First-principles data

With PET-OMAD-S+D3(BJ) (machine-learned potential), we obtain for LaAg<sub>2</sub>InO<sub>4</sub> in P-3m1 a minimum optical phonon frequency ω<sub>min</sub> at the Γ point (imaginary modes negative) of 15.36 cm^-1.